BEEF-vdW predicts that PbF₂ (lead(II) fluoride) (Fm-3m) has an isotropic shear modulus of 21.8 GPa, an isotropic Young's modulus of 58.5 GPa, an isotropic Poisson's ratio of 0.339, an elastic constant C11 of 96.3 GPa, an elastic constant C12 of 42.8 GPa and an elastic constant C13 of 42.8 GPa. Measurements on PbF2 (Fm-3m) find a shear modulus of 22.97 GPa (fluorite, single crystal, 300 K, Hill average of single-crystal constants, ultrasonic pulse), a Young's modulus of 60.6 GPa (β), a Poisson's ratio of 0.33 (β), a C11 of 88.8 GPa (fluorite, single crystal) and a C12 of 47.2 GPa (cubic, single crystal, 300 K).

r2SCAN0 gives Ca3Cr2Si3O12 (Ia-3d) an isotropic shear modulus of 103 GPa, an isotropic Young's modulus of 257 GPa, an isotropic Poisson's ratio of 0.250, an elastic constant C11 of 331 GPa, an elastic constant C12 of 90.8 GPa and an elastic constant C13 of 90.8 GPa. Measurements on it find a shear modulus of 92 GPa (uvarovite garnet), a C11 of 304 GPa (uvarovite, garnet, single crystal, 298 K) and a C12 of 91 GPa (uvarovite, garnet, single crystal, 298 K).